tantalum nickel sulfide (Ta2NiS4) in P-3m1; r2SCAN+rVV10; computed band gap with spin-orbit coupling 0.00 eV
ordered CaZn1.5Cd0.5GaAl in C2; LDA; density of states within about 0.4 eV of the Fermi level 0.338 states/eV per atom
RbTaBr3 in P63/mmc; r²SCAN (remark: doubtful: a missing or small moment may come from starting with too little spin, or none); density of states within about 0.2 eV of the Fermi level 0.046 states/eV per atom
LuAl2GaN4 in Pmm2; r²SCAN; density 6.111 g/cm³; mean distance to the nearest neighbour 1.949 Å; lattice constant a 3.238 Å; lattice constant b 6.545 Å; lattice constant c 4.547 Å; mean distance from the Lu site to its 4 nearest neighbours 2.156 Å